Simulation summary

Within DFT (r2SCAN), TlAsF6 (space group #148) is found to have a C_v(50 K) of 60.8 J/(mol K), a C_v(100 K) of 88.0 J/(mol K), a C_v(200 K) of 133.6 J/(mol K), a C_v(298 K) of 159.2 J/(mol K), a C_v(600 K) of 187.2 J/(mol K) and a C_v(1000 K) of 194.4 J/(mol K).
Within DFT (r2SCAN), SrPa4O10 (space group I4/mmm) is found to have an energy above the convex hull of 29 meV atom⁻¹, a cohesive energy of the solid of 7.55 eV per atom, a density of states at the Fermi level of 0.34 per eV per atom, a bare Sommerfeld coefficient of 11.9 mJ/(mol K²), a crystallographic density D_x of 9.46 g/cm^3 and a formation energy E_f calculated with spin–orbit coupling (SOC) of -3.859 eV per atom.
MoPt2Co (space group #63) was studied in PBEsol+DMFT, where its Sommerfeld coefficient γ equals 18.620 mJ/(mol K²).
Within DFT (r2SCAN), Cs2PbO3 (space group #63) is found to have a phonon entropy S_ph(50 K) of 46.8 J/(mol K), a phonon entropy S_ph(100 K) of 100.8 J/(mol K), a phonon entropy S_ph(200 K) of 175.2 J/(mol K), a phonon entropy S_ph(298 K) of 225.6 J/(mol K), a phonon entropy S_ph(600 K) of 324.0 J/(mol K) and a phonon entropy S_ph(1000 K) of 399.0 J/(mol K).
La6Pt5 (space group #12) was studied in DFT (r2SCAN), where its energy above the convex hull equals 18 meV atom⁻¹, its cohesive energy of the solid equals 5.89 eV per atom, its density of states at the Fermi level equals 0.76 per eV per atom, its bare Sommerfeld coefficient equals 19.7 mJ/(mol K²), its crystallographic density D_x equals 9.25 g/cm^3 and its formation energy E_f calculated with spin–orbit coupling (SOC) equals -1.116 eV per atom.
In (space group #142) was studied in DFT (r2SCAN), where its cohesive energy of the solid equals 2.37 eV per atom, its density of states at the Fermi level equals 0.45 per eV per atom, its bare Sommerfeld coefficient equals 1.05 mJ/(mol K²) and its crystallographic density D_x equals 6.99 g/cm^3. Measurements on In (I4/mmm) find a cohesive energy of 2.52 eV per atom (0 K). Measurements on In (face-centred tetragonal, I4/mmm) find a density of 7.31 g/cm³ (293 K). Measurements on In (tetragonal, I4/mmm) find a Sommerfeld coefficient of 1.6 mJ/(mol K²).
Within PBEsol+DMFT, Hf2NbSe2Te4 (space group #156) is found to have a Sommerfeld coefficient γ of 10.584 mJ/(mol K²).
amorphous Si oxynitride with 56% N was studied in r²SCAN+rVV10 (remark: a learned potential made the glass), where its S_vib(300 K) equals 1.32 k_B per atom and its zero-point energy equals 109 meV atom⁻¹.
Sr2Mg15Zn2 (space group #166) was studied in DFT (r2SCAN), where its energy above the convex hull equals 61 meV atom⁻¹, its cohesive energy of the solid equals 1.72 eV per atom, its density of states at the Fermi level equals 0.45 per eV per atom, its bare Sommerfeld coefficient equals 19.9 mJ/(mol K²) and its crystallographic density D_x equals 2.38 g/cm^3.
CaNi4Al8 (space group #139) was studied in DFT (r2SCAN), where its energy above the convex hull equals 28 meV atom⁻¹, its cohesive energy of the solid equals 4.35 eV per atom, its density of states at the Fermi level equals 0.30 per eV per atom, its bare Sommerfeld coefficient equals 9.2 mJ/(mol K²) and its crystallographic density D_x equals 4.41 g/cm^3.
BaAg10Ga2 (space group #69) was studied in DFT (r2SCAN), where its energy above the convex hull equals 53 meV atom⁻¹, its cohesive energy of the solid equals 2.89 eV per atom, its density of states at the Fermi level equals 0.28 per eV per atom, its bare Sommerfeld coefficient equals 8.6 mJ/(mol K²) and its crystallographic density D_x equals 8.94 g/cm^3.
Ni2Pt5Ge (space group #55) was studied in DFT (r2SCAN), where its energy above the convex hull equals 34 meV atom⁻¹, its cohesive energy of the solid equals 5.40 eV per atom, its density of states at the Fermi level equals 0.42 per eV per atom, its bare Sommerfeld coefficient equals 7.84 mJ/(mol K²), its crystallographic density D_x equals 17.03 g/cm^3 and its formation energy E_f calculated with spin–orbit coupling (SOC) equals -0.184 eV per atom.
VNi2Rh6 (space group #12) was studied in DFT (r2SCAN), where its energy above the convex hull equals 50 meV atom⁻¹, its cohesive energy of the solid equals 5.32 eV per atom, its density of states at the Fermi level equals 1.13 per eV per atom, its bare Sommerfeld coefficient equals 24.03 mJ/(mol K²) and its crystallographic density D_x equals 11.17 g/cm^3.
Within DFT (r2SCAN), Fe2Al5 (space group P63/mmc) is found to have an energy above the convex hull of 14 meV atom⁻¹, a cohesive energy of the solid of 4.12 eV per atom, a density of states at the Fermi level of 0.09 per eV per atom, a bare Sommerfeld coefficient of 1.47 mJ/(mol K²) and a crystallographic density D_x of 4.20 g/cm^3. Experiment gives Fe2Al5 (orthorhombic, Cmcm) a density of 4.11 g/cm³.
Within PBEsol+DMFT, Rh3Ni7 (space group #12) is found to have a Sommerfeld coefficient γ of 85.90 mJ/(mol K²).
Sr3Ga2Ge3 (space group #63) was studied in DFT (r2SCAN), where its energy above the convex hull equals 84 meV atom⁻¹, its cohesive energy of the solid equals 3.41 eV per atom, its density of states at the Fermi level equals 0.20 per eV per atom, its bare Sommerfeld coefficient equals 3.76 mJ/(mol K²) and its crystallographic density D_x equals 5.07 g/cm^3.
BaV2SnO6 (space group P4/mmm) was studied in PBEsol+DMFT, where its Sommerfeld coefficient γ equals 17.55 mJ/(mol K²).
Within DFT (r2SCAN), Zr2InN (space group #194) is found to have an isobaric heat capacity at 300 K of 90.0 J/(mol K), a mass-specific heat capacity at 300 K of 0.289 J g⁻¹ K⁻¹ and an electronic heat capacity of 1.2 J/(mol K).
Within DFT (r2SCAN), VCrNi6 (space group #25) is found to have an energy above the convex hull of 24 meV atom⁻¹, a cohesive energy of the solid of 4.60 eV per atom, a density of states at the Fermi level of 0.87 per eV per atom, a bare Sommerfeld coefficient of 16.40 mJ/(mol K²) and a crystallographic density D_x of 8.68 g/cm^3.
TlIrOsO6 (space group #74) was studied in DFT (r2SCAN), where its energy above the convex hull equals 62 meV atom⁻¹, its cohesive energy of the solid equals 4.78 eV per atom, its density of states at the Fermi level equals 0.50 per eV per atom, its bare Sommerfeld coefficient equals 10.62 mJ/(mol K²), its crystallographic density D_x equals 8.91 g/cm^3 and its formation energy E_f calculated with spin–orbit coupling (SOC) equals -0.957 eV per atom.
Within DFT (r2SCAN), VCoNi2 (space group #38) is found to have an energy above the convex hull of 23 meV atom⁻¹, a cohesive energy of the solid of 4.83 eV per atom, a density of states at the Fermi level of 0.68 per eV per atom, a bare Sommerfeld coefficient of 6.36 mJ/(mol K²) and a crystallographic density D_x of 8.66 g/cm^3.
amorphous Si59Zn23Y11Na7 oxide was studied in r²SCAN+rVV10 (remark: a learned potential made the glass), where its S_vib(300 K) equals 2.10 k_B per atom and its zero-point energy equals 88.6 meV atom⁻¹.
Hf-Ti-Y-O glass (cation ratio Hf:Ti:Y = 55:30:15) was studied in r²SCAN+rVV10 (remark: a learned potential made the glass), where its S_vib(300 K) equals 2.35 k_B per atom and its zero-point energy equals 69.0 meV atom⁻¹.
TiSn2 (space group #139) was studied in PBEsol+DMFT, where its Sommerfeld coefficient γ equals 9.468 mJ/(mol K²).
Sc3RuRh2Ga3 (space group #189) was studied in DFT (r2SCAN), where its energy above the convex hull equals 41 meV atom⁻¹, its cohesive energy of the solid equals 5.01 eV per atom, its density of states at the Fermi level equals 0.77 per eV per atom, its bare Sommerfeld coefficient equals 16.38 mJ/(mol K²) and its crystallographic density D_x equals 7.28 g/cm^3.
TiV2C2N (space group #5) was studied in PBEsol+DMFT, where its Sommerfeld coefficient γ equals 9.972 mJ/(mol K²).
Pd2Au5In (space group #55) was studied in DFT (r2SCAN), where its energy above the convex hull equals 9 meV atom⁻¹, its cohesive energy of the solid equals 3.69 eV per atom, its density of states at the Fermi level equals 0.25 per eV per atom, its bare Sommerfeld coefficient equals 4.64 mJ/(mol K²), its crystallographic density D_x equals 15.91 g/cm^3 and its formation energy E_f calculated with spin–orbit coupling (SOC) equals -0.232 eV per atom.
Within DFT (r2SCAN), MgGa12Al7 (space group #148) is found to have an energy above the convex hull of 123 meV atom⁻¹, a cohesive energy of the solid of 2.95 eV per atom, a density of states at the Fermi level of 0.35 per eV per atom, a bare Sommerfeld coefficient of 16.4 mJ/(mol K²) and a crystallographic density D_x of 4.82 g/cm^3.
BaIrRhCu (space group R3m) was studied in PBEsol+DMFT, where its Sommerfeld coefficient γ equals 15.768 mJ/(mol K²).
Within DFT (r2SCAN), SnSbO4 (space group Cmmm) is found to have a C_v(50 K) of 18.6 J/(mol K), a C_v(100 K) of 50.4 J/(mol K), a C_v(200 K) of 94.8 J/(mol K), a C_v(298 K) of 117.6 J/(mol K), a C_v(600 K) of 139.8 J/(mol K) and a C_v(1000 K) of 145.8 J/(mol K).
Within PBEsol+DMFT, LaNi2SbAs (space group Cmcm) is found to have a Sommerfeld coefficient γ of 5.570 mJ/(mol K²).
Within r²SCAN+rVV10, Ba4RhAgZn2 (space group #187) is found to have an energy above the convex hull of 21 meV atom⁻¹, a cohesive energy of the solid of 2.90 eV per atom, a density of states at the Fermi level of 0.68 per eV per atom, a bare Sommerfeld coefficient of 12.88 mJ/(mol K²) and a crystallographic density D_x of 4.89 g/cm^3.